compound, symmetry, method, result
trigonal HfNbTe4, "P-3m1, No. 164", PBEsol+DMFT, Sommerfeld parameter γ 8.880 mJ/(mol K²)
monoclinic AlGaO3, "C2/m, No. 12", r²SCAN, orientation-averaged linear thermal expansion coefficient α_L(300 K) 4.607 ×10⁻⁶ K⁻¹; macroscopic Grüneisen parameter at room temperature 0.954; molar heat capacity at constant pressure and 300 K 85.45 J/(mol K); entropy S at T = 298.15 K 71.25 J/(mol K)
cubic ZrSnPt6, "Fm-3m, No. 225", PET-OMAD-S (machine-learned potential), orientation-averaged linear thermal expansion coefficient α_L(300 K) 9.601 ×10⁻⁶ K⁻¹; macroscopic Grüneisen parameter at room temperature 2.468; molar heat capacity at constant pressure and 300 K 197.68 J/(mol K); entropy S at T = 298.15 K 323.92 J/(mol K)
orthorhombic MgAl2SiN4, "Cmc2_1, No. 36", "r2SCAN, harmonic", "S_vib(298 K, r2SCAN) 81.6 J/(mol K); max. phonon frequency at q = 0 (r2SCAN, without NAC) 840 cm-1; r²SCAN minimum phonon frequency (negative if imaginary, otherwise set to 0) 0 cm-1; lowest zone-centre optical mode frequency calculated with r2SCAN (negative if imaginary) 222 cm-1; mean phonon wavenumber at the r²SCAN level 531 cm-1; DFT-r2SCAN zero point energy 98.8 meV per atom"